First-principles data

At the GGA-PBEsol level, InBN₂ (space group P4̄m2, #115) (+3% axial strain in the [001] direction) shows an atomic volume of 10.0 Å3/atom.

At the r2SCAN meta-GGA level, a (221)-oriented surface of A15 Nb₃Te shows a WF of 3.69 eV.

According to r²SCAN+rVV10, a (710)-oriented surface of Sc₃Cu₂CsTe₆ (space group C2/m, #12) (top layer CuTe, then CsSc₃Te₄) has a surface energy per unit area of 0.64 J m-2.

At the PET-OMat-S+D3(BJ) (machine-learned potential) level, C₂H₆N₁₀S₂ (space group P1̄, #2) shows an atomic volume of 10.6 Å3/atom.

According to r2SCAN meta-GGA, Ba2Zn6In (space group P-3m1) has an imaginary part of the dielectric constant due to interband transitions at 0.5 eV of 96, an imaginary part of the dielectric constant due to interband transitions at 0.75 eV of 64, an imaginary part of the dielectric constant due to interband transitions at 1 eV of 50, an imaginary part of the dielectric constant due to interband transitions at 1.25 eV of 29, an imaginary part of the dielectric constant due to interband transitions at 1.5 eV of 23 and an imaginary part of the dielectric constant due to interband transitions at 2 eV of 18.

According to r²SCAN+rVV10, VAuO₄ (space group Cc, #9) has an electron effective mass m* of 2.10 mₑ.

At the rev-vdW-DF2 level, a sheet of Po3Bi2 (two layers, turned 180°, Po over a deeper Po) (remark: doubtful) shows a CBM depth below vacuum of 4.72 eV.

At the r²SCAN+rVV10 with HSE06 band edges level, cubic ZnGa₂O₄(111) deposited on orthorhombic Ca₂SnO₄(010) shows a valence band step from Ca₂SnO₄ to ZnGa₂O₄ of -0.365 eV and a conduction band step from Ca₂SnO₄ to ZnGa₂O₄ of -0.421 eV.

At the r2SCAN meta-GGA level, AgK₂H₃ (space group Cmce, #64) shows an energy above the ground-state hull of 0.0 meV atom⁻¹, an atomisation energy per atom of 2.14 eV atom⁻¹ and a mass density of 2.82 g/cm3.

At the HSE06+SOC level, the interface of CdSe₁₋ₓTeₓ (x = 0.0625) with MgSe, strained to ZnTe (001) shows a conduction band step from CdSe₀.₉₃₇₅Te₀.₀₆₂₅ to MgSe of 1.251 eV, a valence band step from MgSe to CdSe₀.₉₃₇₅Te₀.₀₆₂₅ of 0.848 eV, a theoretical band gap of CdSe₀.₉₃₇₅Te₀.₀₆₂₅ of 1.289 eV and a theoretical band gap of MgSe of 3.387 eV.

At the r2SCAN meta-GGA level, HoBi2O4Cl (space group P4/mmm) shows a square root of the per-axis mean-square displacement (MSD) of Ho at 298 K of 0.075 Å, a square root of the per-axis mean-square displacement (MSD) of Bi at 298 K of 0.074 Å, a square root of the per-axis mean-square displacement (MSD) of O at 298 K of 0.084 Å and a square root of the per-axis mean-square displacement (MSD) of Cl at 298 K of 0.130 Å.

According to r²SCAN shifted to the HSE06 gap, Hf₂ON₂ (space group P2₁/c, #14) has a photon energy hν at the 1 per micron onset of direct absorption of 3.75 eV, a theoretical absorption onset relative to the band gap of 0.45 eV, a photon energy hν at the 10 per micron onset of direct absorption of 4.01 eV, an α_direct at λ = 589 nm of 0.00 per μm and an ideal solar cell efficiency η (thickness L = 0.5 μm, direct absorption) of 0.5 %.

According to r2SCAN meta-GGA, PdIn (space group Pm-3m) has an atomic volume of 17.4 Å3/atom.

According to r2SCAN meta-GGA, TaV5Ir2 (space group P-4m2) has a reflectivity at 450 nm of 62 %, a reflectivity at 550 nm of 67 %, a reflectivity at 633 nm of 66 % and a reflectivity at 650 nm of 67 %.

According to r2SCAN meta-GGA, MnPF (space group P1̄, #2) has a manganese phonon band centre of 176 cm⁻¹, a phosphorus phonon band centre of 262 cm⁻¹ and a fluorine phonon band centre of 254 cm⁻¹.

According to r²SCAN+rVV10 with HSE06 band edges, antisite nitrogen on the iodine sublattice in FeOCl-type TiNI (remark: further charges may be stable) has an E(0/2-) - E_VBM of 0.28 eV and an E_CBM - E(0/2-) of 0.26 eV.